Calculated properties

When tetragonal In$_2$AlSe$_4$ (indium aluminum selenide) (P-42$_1$m) is calculated with PET-OMat-S (machine-learned potential), the cell volume V (Z = 2) is 421.7 Å³ and the volume per atom is 30.12 Å³.
When tetragonal InGdPtGe$_2$ (indium gadolinium platinum germanide) (I-4m2) is calculated with SevenNet-l3i5 (machine-learned potential), the unit cell volume (10 atoms) is 206.1 Å³.
We ran SevenNet-l3i5 (machine-learned potential) on orthorhombic Tl$_2$PdF$_3$I (Amm2) and found that its conventional cell volume is 330.3 Å³, its number of atoms in the cell is 14 and its volume per atom is 23.59 Å³.
When trigonal VTaNbC$_3$ (vanadium tantalum niobium carbide) (P3m1) is calculated with PET-MAD-S 1.6 (machine-learned potential), the volume of the unit cell is 62.88 Å³ and the number of atoms in the cell is 6.
We ran rVV10 on C12H16CdN2S8 (C2/m) and found that its unit-cell volume is 1065 Å³ and its number of formula units Z is 2.
When orthorhombic SrGeOSe$_2$ (P2$_1$2$_1$2$_1$) is calculated with r2SCAN meta-GGA, the unit cell volume (20 atoms) is 498.4 Å³.
When monoclinic Eu$_2$GeS$_4$ (P2$_1$) is calculated with PBE+U, the unit cell volume (Z = 2) is 359.9 Å³ and the volume per atom is 25.71 Å³.
We ran PBE+D3(BJ) on t-HfO$_2$ and found that its conventional cell volume (Z = 2) is 67.08 Å³.